Calculated properties

formula & space group & method & heat of formation [eV/atom] & lab value \\
\hline
SnAg$_2$MgSe$_4$ & #121 & MACE-MPA-0 (machine-learned potential) & -0.50 & - \\
CaCuAsN & P4/nmm & PET-OMat-S (machine-learned potential) & -0.49 & - \\
UP2S6 & P42/m & r2SCAN+rVV10 & -0.81 & - \\
Nb$_4$NiSe$_8$ & #194 & r2SCAN & -0.95 & - \\
UBi$_3$Na$_3$Se$_8$ & #166 & r2SCAN+rVV10 & -0.97 & - \\
In$_2$Ag$_2$Hf$_3$ & #12 & r2SCAN & -0.10 & - \\
ζ-vanadium pentoxide & - & r2SCAN+D4 & -2.48 & V2O5 (Pmmn): formation enthalpy = -373 kcal/mol (298 K) \\
RhPt$_5$ & #123 & r2SCAN & -0.01 & - \\
Cd$_2$HgS$_2$Se & #44 & MS-PBEl & -0.43 & - \\
Rb$_2$BrCl & #166 & r2SCAN+rVV10 & -2.13 & - \\
Cu$_5$RhY$_6$ & #65 & r2SCAN & -0.33 & - \\
Mn$_5$KS$_8$ & #2 & r2SCAN & -0.99 & - \\
CsFe2AuBr8 & C2/m & r2SCAN+U+rVV10 & -0.76 & - \\
PuBi$_2$K$_3$Se$_6$ & #12 & r2SCAN+rVV10 & -1.23 & - \\
CuRh$_2$Mg$_3$ & #65 & HSE06 & -0.53 & - \\
In2TeS4 & C2/m & PET-MAD-S 1.6+D3(BJ) (machine-learned potential) & -0.55 & - \\
NdAgNa$_2$I$_6$ & #146 & r2SCAN+rVV10 & -1.26 & - \\
Ta4CoSi & I422 & GAM & -0.61 & - \\
Nb$_3$V$_3$Ge$_2$Si & #189 & SevenNet-0 (machine-learned potential) & -0.47 & - \\
TaHPo2 & R3m & r2SCAN+rVV10 & -0.23 & - \\
Sr$_3$BrCl$_5$ & #12 & r2SCAN+rVV10 & -2.77 & - \\
ScPoI & #59 & r2SCAN+rVV10 & -1.25 & - \\
Th$_3$Sc$_2$N$_6$ & #167 & r2SCAN & -1.88 & - \\
MgCu2SiTe4 & I-42m & HSE06 & -0.41 & - \\